First-principles data

- kesterite copper magnesium tin selenide, Sn-site Al, at the allowed chemical potentials that minimize its formation energy: r2SCAN with HSE06 band edges ΔE_f(q = 0) with the Fermi energy at the VBM 0.83 eV, ΔE_f(q = -1) with the Fermi energy at the VBM 0.88 eV
- monoclinic zinc molybdate, Mo-site Sb, on 1 of 4 sublattice sites: DD-RSH-CAM computed max. energy gap near E_F 2.661 eV, computed gap between the highest occupied and lowest unoccupied levels 0.929 eV, total magnetic moment per cell 1 μ_B, maximum local spin moment 0.456 μ_B [expt.: undoped ZnMoO4 (wolframite, P2/c): band gap 3.22 eV]
- Tl2NbCl6 [I4/mmm]: r2SCAN+rVV10 Curie–Weiss temperature -29 K
- barium zinc fluoride (BaZnF₄) [No. 62]: r2SCAN shifted to the HSE06 gap refractive index extrapolated to infinite wavelength 1.52, optical dielectric constant 2.32, index of refraction at 589 nm 1.53, birefringence in the long-wavelength limit 0.014, optical birefringence at 589 nm 0.015, ν_d 92 [expt.: BaZnF4 (Cmc21): refractive index 1.507 (at 1060 nm, middle principal value)]
- LiAg₃Ta₄O₁₂ [No. 6], (101̄) face: r2SCAN (remark: may be polar) surface energy σ 1.04 J m⁻²
- Li₃AlGeO₅ [No. 33]: r2SCAN V/N 10.3 Å³ per atom
- Pb₂PdSn₃O₁₂ [No. 65]: r2SCAN+rVV10 volumetric mass density 7.97 g/cm³, E_hull (compound itself excluded from the hull) 32 meV per atom, cohesive energy per atom 4.44 eV per atom
- perovskite NaCoF₃: r2SCAN+U E_form -2.63 eV per atom